Simulation summary

| Compound | Space group | Case | Functional | Result |
|---|---|---|---|---|
| Cs3TlF4 | R3m | -2% biaxial strain in the (0001) plane | HSE06 hybrid DFT | calculated smallest direct gap 5.758 eV; strain energy per atom 2.166 meV atom⁻¹; direction-averaged in-plane stress σ_ip (positive for tension) -0.644 GPa |
| InZn2OF5 | No. 4 | - | r2SCAN meta-GGA | ion-clamped dielectric constant (r²SCAN) 2.77 |
| IrMo3V4 | No. 123 | - | r2SCAN meta-GGA | average Bader charge of V 0.84 e; average Bader charge of Mo -0.47 e; average Bader charge of Ir -1.97 e |
| K3Mg2MnF9 | P-3m1 | - | r2SCAN+U | ΔH_f -3.40 eV/atom |
| GeSbS | No. 52 | absolute temperature 600 K | r2SCAN+rVV10 | phonon frequency at which cumulative κ_lat reaches 50% of the total 23 cm⁻¹; phonon frequency at which cumulative κ_lat reaches 90% of the total 69 cm⁻¹ |
| BaErAgSe3 | Cmcm | - | r2SCAN+rVV10 | upper limit of the phonon spectrum 199 cm⁻¹; highest long-wavelength LO phonon frequency ω_LO 199 cm⁻¹; phonon band center 114 cm⁻¹; Debye temperature from the mean lattice vibrational frequency 218 K; largest phonon band gap 0 cm⁻¹; ZPE 21.1 meV atom⁻¹ |
| Al2FeCl8 | No. 12 | - | r2SCAN+U+rVV10 | mean local plus induced spin moment per Fe atom 4 μB |
| SnInRu2 | No. 123 | - | r2SCAN meta-GGA | 4d-projected local density of states at the Fermi level per eV per ruthenium atom 0.45; 5s-projected local density of states at the Fermi level per eV per indium atom 0.033; 5p-projected local density of states at the Fermi level per eV per indium atom 0.10; 5s-projected local density of states at the Fermi level per eV per tin atom 0.037; 5p-projected local density of states at the Fermi level per eV per tin atom 0.095 |